| Compound | Space group | Theory | Result |
|---|---|---|---|
| C$_{2}$Ca$_{3}$Hf$_{3}$Pb$_{2}$ | P-4m2, #115 | r2SCAN | cell volume V (10 atoms) 210.1 Å³ |
| PbS$_{4}$Sn$_{3}$ | Cmmm, #65 | optB88-vdW | cell volume V (16 atoms) 418.0 Å³ |